Computed values

r2SCAN+U gives AgMnAuO4 (Imma) a 2p-projected electron count per O site in the occupied bands of 4.9 and an occupied O 2p band centre relative to the VBM of -3.97 eV.
r2SCAN gives Bi6HfO8(PO4)2 (C2) a 6s-projected electron count per Bi site in the occupied bands of 1.8, an occupied Bi 6s band centre relative to the VBM of -7.92 eV, a 6p-projected electron count per Bi site in the occupied bands of 1.3, an occupied Bi 6p band centre relative to the VBM of -3.30 eV, a 5d-projected electron count per Hf site in the occupied bands of 1.8 and an occupied Hf 5d band centre relative to the VBM of -3.93 eV.
r2SCAN gives La(SeO4)Cl (C2/m, monoclinic) a 5d-projected electron count per La site in the occupied bands of 1.1, an occupied La 5d band centre relative to the VBM of -3.21 eV, a 4f-projected electron count per La site in the occupied bands of 0.2, an occupied La 4f band centre relative to the VBM of -2.10 eV, a 4p-projected electron count per Se site in the occupied bands of 1.4 and an occupied Se 4p band centre relative to the VBM of -6.18 eV.
r2SCAN+rVV10 predicts that Cs2Sn3I8 (C2/m, monoclinic) has a 5p-projected electron count per Cs site in the occupied bands of 6.0, an occupied Cs 5p band centre relative to the VBM of -7.96 eV, a 5s-projected electron count per Sn site in the occupied bands of 2.0, an occupied Sn 5s band centre relative to the VBM of -5.19 eV, a 5p-projected electron count per Sn site in the occupied bands of 1.6 and a 5p-projected electron count per I site in the occupied bands of 5.4.
r2SCAN+rVV10 predicts that Ba2Rh (P63mc, hexagonal) has a 5p-projected electron count per Ba site in the occupied bands of 6.0, an EF-referenced center of mass of the occupied Ba 5p partial DOS of -13.63 eV, a 4d-projected electron count per Rh site in the occupied bands of 9.1 and an EF-referenced center of mass of the occupied Rh 4d partial DOS of -1.45 eV.
r2SCAN+U gives MnPdRuO6 (C2/c, monoclinic) a 2p-projected electron count per O site in the occupied bands of 4.8 and an occupied O 2p band centre relative to the VBM of -3.71 eV.
r2SCAN+rVV10 predicts that Ca2GaBr (P21/m, monoclinic) has a 4s-projected electron count per Ga site in the occupied bands of 1.4, an EF-referenced center of mass of the occupied Ga 4s partial DOS of -6.14 eV, a 4p-projected electron count per Ga site in the occupied bands of 3.3, an EF-referenced center of mass of the occupied Ga 4p partial DOS of -1.65 eV, a 4p-projected electron count per Br site in the occupied bands of 5.7 and an EF-referenced center of mass of the occupied Br 4p partial DOS of -6.33 eV.
r2SCAN predicts that GdMoN3 (C2/c, monoclinic) has a 5d-projected electron count per Gd site in the occupied bands of 1.3, an occupied Gd 5d band centre relative to the VBM of -2.39 eV, a 4f-projected electron count per Gd site in the occupied bands of 7.1, an occupied Gd 4f band centre relative to the VBM of -3.26 eV, a 4d-projected electron count per Mo site in the occupied bands of 3.8 and an occupied Mo 4d band centre relative to the VBM of -3.62 eV.
r2SCAN predicts that Ca2NiRh4Sb3 (P-4m2, tetragonal) has a 5p-projected electron count per Sb site in the occupied bands of 3.6 and an EF-referenced center of mass of the occupied Sb 5p partial DOS of -4.01 eV.
r2SCAN+rVV10 gives Cs2Au2SeS (Amm2, orthorhombic) a 5p-projected electron count per Cs site in the occupied bands of 6.0, an occupied Cs 5p band centre relative to the VBM of -8.64 eV, a 5d-projected electron count per Au site in the occupied bands of 9.6, an occupied Au 5d band centre relative to the VBM of -3.45 eV, a 4p-projected electron count per Se site in the occupied bands of 4.9 and an occupied Se 4p band centre relative to the VBM of -2.39 eV.
r2SCAN predicts that Pd3As (I-4) has a 4d-projected electron count per Pd site in the occupied bands of 9.2, an EF-referenced center of mass of the occupied Pd 4d partial DOS of -2.90 eV, a 4s-projected electron count per As site in the occupied bands of 1.6, an EF-referenced center of mass of the occupied As 4s partial DOS of -12.21 eV, a 4p-projected electron count per As site in the occupied bands of 3.4 and an EF-referenced center of mass of the occupied As 4p partial DOS of -5.13 eV.
r2SCAN gives NiAu5In4 (C2/m, monoclinic) a 5p-projected electron count per In site in the occupied bands of 2.0 and an EF-referenced center of mass of the occupied In 5p partial DOS of -3.65 eV.
r2SCAN gives CuZnSeS (R3m) a 3p-projected electron count per S site in the occupied bands of 4.9 and an EF-referenced center of mass of the occupied S 3p partial DOS of -3.24 eV.
r2SCAN+rVV10 predicts that Cs3SnSb3 (Cm, monoclinic) has a 5p-projected electron count per Cs site in the occupied bands of 6.0, an EF-referenced center of mass of the occupied Cs 5p partial DOS of -10.23 eV, a 5s-projected electron count per Sn site in the occupied bands of 1.6, an EF-referenced center of mass of the occupied Sn 5s partial DOS of -7.03 eV, a 5p-projected electron count per Sn site in the occupied bands of 2.6 and an EF-referenced center of mass of the occupied Sn 5p partial DOS of -2.72 eV.
r2SCAN predicts that pyrite-type osmium(IV) sulfide (Pa-3, cubic) has a 5d-projected electron count per Os site in the occupied bands of 6.9, an occupied Os 5d band centre relative to the VBM of -2.08 eV, a 3p-projected electron count per S site in the occupied bands of 4.2 and an occupied S 3p band centre relative to the VBM of -4.89 eV.
r2SCAN predicts that Cs2CeTe3O12 (R-3m, rhombohedral) has a 5p-projected electron count per Cs site in the occupied bands of 6.0, an occupied Cs 5p band centre relative to the VBM of -6.06 eV, a 5d-projected electron count per Ce site in the occupied bands of 1.5, an occupied Ce 5d band centre relative to the VBM of -2.89 eV, a 4f-projected electron count per Ce site in the occupied bands of 0.9 and an occupied Ce 4f band centre relative to the VBM of -1.19 eV.
r2SCAN predicts that MgTiNiRh (F-43m, cubic) has a 3d-projected electron count per Ti site in the occupied bands of 2.9, an EF-referenced center of mass of the occupied Ti 3d partial DOS of -2.50 eV, a 3d-projected electron count per Ni site in the occupied bands of 8.9, an EF-referenced center of mass of the occupied Ni 3d partial DOS of -2.27 eV, a 4d-projected electron count per Rh site in the occupied bands of 8.5 and an EF-referenced center of mass of the occupied Rh 4d partial DOS of -3.21 eV.
r2SCAN predicts that Rb2KRhF6 (Fm-3m, cubic) has a 4p-projected electron count per Rb site in the occupied bands of 6.0, an occupied Rb 4p band centre relative to the VBM of -9.98 eV, a 3p-projected electron count per K site in the occupied bands of 6.0, an occupied K 3p band centre relative to the VBM of -11.93 eV, a 4d-projected electron count per Rh site in the occupied bands of 7.1 and an occupied Rh 4d band centre relative to the VBM of -1.79 eV.
r2SCAN predicts that Ba2Sr5Au4 (C2/m, monoclinic) has a 5p-projected electron count per Ba site in the occupied bands of 6.0, an EF-referenced center of mass of the occupied Ba 5p partial DOS of -14.47 eV, a 5d-projected electron count per Au site in the occupied bands of 9.9 and an EF-referenced center of mass of the occupied Au 5d partial DOS of -4.68 eV.
r2SCAN predicts that Ca5Au4Ga (P4/mmm, tetragonal) has a 5d-projected electron count per Au site in the occupied bands of 9.8, an EF-referenced center of mass of the occupied Au 5d partial DOS of -4.70 eV, a 4s-projected electron count per Ga site in the occupied bands of 1.6, an EF-referenced center of mass of the occupied Ga 4s partial DOS of -5.71 eV, a 4p-projected electron count per Ga site in the occupied bands of 2.9 and an EF-referenced center of mass of the occupied Ga 4p partial DOS of -1.30 eV.
r2SCAN predicts that NaZnIn(SO4)3 (R3c, rhombohedral) has a 3p-projected electron count per S site in the occupied bands of 1.2, an occupied S 3p band centre relative to the VBM of -6.11 eV, a 2p-projected electron count per O site in the occupied bands of 4.9 and an occupied O 2p band centre relative to the VBM of -2.85 eV.
r2SCAN predicts that LaNiIn (C2/m) has a 5d-projected electron count per La site in the occupied bands of 2.3, an EF-referenced center of mass of the occupied La 5d partial DOS of -2.34 eV, a 4f-projected electron count per La site in the occupied bands of 0.2, an EF-referenced center of mass of the occupied La 4f partial DOS of -1.66 eV, a 3d-projected electron count per Ni site in the occupied bands of 8.9 and an EF-referenced center of mass of the occupied Ni 3d partial DOS of -2.03 eV.
r2SCAN+rVV10 gives C11H9F2NO3 (P21, monoclinic) a 2p-projected electron count per C site in the occupied bands of 2.6, an occupied C 2p band centre relative to the VBM of -4.69 eV, a 1s-projected electron count per H site in the occupied bands of 0.6, an occupied H 1s band centre relative to the VBM of -5.16 eV, a 2p-projected electron count per O site in the occupied bands of 4.7 and an occupied O 2p band centre relative to the VBM of -3.21 eV.
r2SCAN gives Li2Mg2(SO4)3 (Pbcn) a 3p-projected electron count per S site in the occupied bands of 1.2, an occupied S 3p band centre relative to the VBM of -6.30 eV, a 2p-projected electron count per O site in the occupied bands of 5.0 and an occupied O 2p band centre relative to the VBM of -2.99 eV.
r2SCAN+rVV10 gives Na2BiAsSe4 (P2/m, monoclinic) a 6s-projected electron count per Bi site in the occupied bands of 2.0, an occupied Bi 6s band centre relative to the VBM of -9.87 eV, a 6p-projected electron count per Bi site in the occupied bands of 2.3, a 4s-projected electron count per As site in the occupied bands of 2.0, an occupied As 4s band centre relative to the VBM of -9.88 eV and a 4p-projected electron count per As site in the occupied bands of 2.6.
r2SCAN+rVV10 predicts that C6H6CdN8O4 (C2/c, monoclinic) has a 4d-projected electron count per Cd site in the occupied bands of 10, an occupied Cd 4d band centre relative to the VBM of -5.72 eV, a 2p-projected electron count per C site in the occupied bands of 2.4, an occupied C 2p band centre relative to the VBM of -5.56 eV, a 2p-projected electron count per O site in the occupied bands of 4.8 and an occupied O 2p band centre relative to the VBM of -2.60 eV.
r2SCAN+U predicts that Li4MnSbO6 (C2, monoclinic) has a 2p-projected electron count per O site in the occupied bands of 5.2 and an occupied O 2p band centre relative to the VBM of -3.64 eV.
r2SCAN+rVV10 predicts that TlGaOSe (Pca21, orthorhombic) has a 4p-projected electron count per Ga site in the occupied bands of 0.9, an occupied Ga 4p band centre relative to the VBM of -4.88 eV, a 2p-projected electron count per O site in the occupied bands of 4.9, an occupied O 2p band centre relative to the VBM of -5.12 eV, a 4p-projected electron count per Se site in the occupied bands of 4.5 and an occupied Se 4p band centre relative to the VBM of -2.15 eV.
r2SCAN gives Mg3TiRh4 (R-3m) a 3d-projected electron count per Ti site in the occupied bands of 2.7, an EF-referenced center of mass of the occupied Ti 3d partial DOS of -2.58 eV, a 4d-projected electron count per Rh site in the occupied bands of 8.7 and an EF-referenced center of mass of the occupied Rh 4d partial DOS of -2.32 eV.
r2SCAN predicts that Bi7Nb3O18 (P1, triclinic) has a 6s-projected electron count per Bi site in the occupied bands of 1.8, an occupied Bi 6s band centre relative to the VBM of -8.17 eV, a 6p-projected electron count per Bi site in the occupied bands of 1.3, an occupied Bi 6p band centre relative to the VBM of -3.70 eV, a 4d-projected electron count per Nb site in the occupied bands of 2.5 and an occupied Nb 4d band centre relative to the VBM of -4.10 eV.
r2SCAN+U+rVV10 gives Rb2BaMnI6 (R-3) a 4p-projected electron count per Rb site in the occupied bands of 6.0, an occupied Rb 4p band centre relative to the VBM of -9.88 eV, a 5p-projected electron count per Ba site in the occupied bands of 6.0, an occupied Ba 5p band centre relative to the VBM of -12.21 eV, a 3d-projected electron count per Mn site in the occupied bands of 5.3 and an occupied Mn 3d band centre relative to the VBM of -3.51 eV.
r2SCAN+U+rVV10 gives caesium copper trichloride (C2/c, monoclinic) a 5p-projected electron count per Cs site in the occupied bands of 6.0, an occupied Cs 5p band centre relative to the VBM of -6.25 eV, a 3d-projected electron count per Cu site in the occupied bands of 9.3, an occupied Cu 3d band centre relative to the VBM of -3.36 eV, a 3p-projected electron count per Cl site in the occupied bands of 5.6 and an occupied Cl 3p band centre relative to the VBM of -1.74 eV.